amorphous Zr2Al2O7, Zr on Al's site, mean over sites | DFT-HSE06 (remark: this method missed its lab check; a learned potential made the glass) | vertical level above valence band (charge 0 to +1) 2.85 eV | vertical level below conduction band (charge 0 to +1) 2.38 eV
amorphous Al2O3, Se on Al's site, mean over sites | DFT-HSE06 (remark: this method missed its lab check; a learned potential made the glass) | vertical level above valence band (charge +3 to +2) 3.23 eV | vertical level below conduction band (charge +3 to +2) 2.27 eV | vertical level above valence band (charge +2 to +1) 2.14 eV | vertical level below conduction band (charge +2 to +1) 3.33 eV | vertical level above valence band (charge 0 to +1) 0.65 eV | vertical level below conduction band (charge 0 to +1) 4.82 eV